formula & space group & theory & result \\
\hline
SnSi$_9$ & I$\bar{4}$m2 & PBE & unit cell volume 435.6 Å³; number of atoms in the cell 20; volume per atom 21.78 Å³ \\
Li$_2$PbGeS$_4$ & I$\bar{4}$2m & vdW-DF2 & unit cell volume 367.8 Å³; number of formula units Z 2 \\
BiCd$_2$I$_7$ & C2 & r²SCAN+rVV10 & unit cell volume (20 atoms) 956.8 Å³; volume per atom 47.84 Å³ \\
chalcopyrite BeGeP$_2$ & - & optPBE-vdW & unit-cell volume 287.3 Å³; number of formula units Z 4; volume per atom 17.95 Å³ \\
Ge$_3$I$_4$Br$_2$ & Fdd2 & r²SCAN+rVV10 & volume of the unit cell (72 atoms) 2490 Å³ \\
YScInN$_3$ & I4mm & PBEsol & unit cell volume (Z = 2) 152.6 Å³; volume per atom 12.71 Å³ \\
ZnCdAs$_4$ & P2/m & r²SCAN & volume of the conventional unit cell 123.3 Å³; number of formula units Z 1 \\
SrCaF4 & Pmc21 & r²SCAN & unit cell volume 162.1 Å³; number of atoms in the cell 12 \\
Sc$_5$AlN$_6$ & P$\bar{6}$m2 & r²SCAN+rVV10 & unit-cell volume (Z = 1) 153.3 Å³ \\
FeSi-type OsSi & P2$_1$3 & PBE & unit cell volume 109.8 Å³; number of formula units Z 4 \\
MgZnSSe & Pmm2 & MS0 & cell volume V 91.35 Å³; number of formula units Z 1 \\
AgAuS & C2/m & r²SCAN & unit cell volume (Z = 16) 992.2 Å³; volume per atom 20.67 Å³ \\
MgLi$_2$SiSe$_4$ & Pmn2$_1$ & PBEsol & cell volume 372.0 Å³; number of atoms in the cell 16 \\
Zr$_4$N$_3$ & R$\bar{3}$m & PET-MAD-S 1.6 (machine-learned potential) & conventional cell volume (hexagonal axes) 297.8 Å³; number of formula units Z 3 \\
Cd4LaY & F-43m & LDA & conventional cell volume 556.6 Å³; number of formula units Z 4; volume per atom 23.19 Å³ \\
NiSb$_2$ & Pnnm & PBEsol & cell volume (6 atoms) 123.9 Å³ \\